Computed values

At the MS2 level, tetragonal Zr3Mg5 (No. 139) shows a unit-cell volume of 349.9 Å³ and a number of atoms in the cell of 16. According to PBEsol, tetragonal Zn4PtLa5 (No. 123) has a conventional cell volume (10 atoms) of 248.4 Å³ and a volume per atom of 24.84 Å³. At the r2SCAN level, rhombohedral AlInZnO4 (No. 160) shows a unit cell volume (hexagonal axes, Z = 3) of 234.7 Å³. At the r2SCAN level, orthorhombic Fe2TaB4 (No. 71) shows a volume of the unit cell of 120.8 Å³ and a number of formula units Z of 2. At the r2SCAN level, TaP (Fdd2) shows a conventional cell volume (Z = 8) of 251.6 Å³. At the r2SCAN+rVV10 level, As4Te4 (P21/c) shows a unit cell volume (32 atoms) of 969.0 Å³. At the SevenNet-0+D3(BJ) (machine-learned potential) level, rhombohedral CdZnGeSiO6 (No. 146) shows a volume of the unit cell (hexagonal axes, 30 atoms) of 310.6 Å³. At the SevenNet-0 (machine-learned potential) level, tetragonal RuZrSr2O6 (No. 123) (remark: not the ground state) shows a cell volume (Z = 1) of 137.8 Å³. At the PBEsol level, AlTa3C2 MAX phase shows a conventional cell volume of 157.0 Å³ and a number of formula units Z of 2. According to r2SCAN, orthorhombic AuV3 (No. 65) has a volume of the unit cell (8 atoms) of 116.6 Å³. According to r2SCAN, orthorhombic Hg2Pd9Ca (No. 69) has a cell volume (48 atoms) of 789.1 Å³. According to r2SCAN+rVV10, orthorhombic CuLaBaS3 (No. 62) has a volume of the conventional unit cell of 591.6 Å³ and a number of atoms in the cell of 24. According to EAM (force field), monoclinic Ag4PtTi7 (No. 12) (remark: doubtful: it relaxed to a cell whose proportions differ from the given one's by over 8%) has a conventional cell volume of 419.8 Å³, a number of atoms in the cell of 24 and a volume per atom of 17.49 Å³. At the PBEsol level, NaCl-type strontium monosulfide shows a cell volume of 212.6 Å³ and a number of atoms in the cell of 8. At the rev-vdW-DF2 level, BiMnO3 (C2/m) shows a unit cell volume (Z = 4) of 286.8 Å³ and a volume per atom of 14.34 Å³. At the r2SCAN level, W2Ga (Cmcm) shows a volume of the unit cell of 197.5 Å³ and a number of formula units Z of 4.